{"formula": "Mg30NiO32Zn", "sg": "P4/mmm, #123", "xc": "r2SCAN+U and HSE06", "frequency of the most intense IR-active phonon [cm⁻¹]": 396, "highest infrared intensity among the vibrational modes [km/mol]": 21007, "total IR intensity [km/mol]": 38048, "highest longitudinal-optic (LO) polar mode frequency [cm⁻¹]": 714}